CrRuGa [P3m1] / DFT-PBEsol (remark: doubtful) / V/N 13.1 Å³/atom
AlV₂Se₄ [Fd3̄m] / DFT-r2SCAN / V/N 21.3 Å³/atom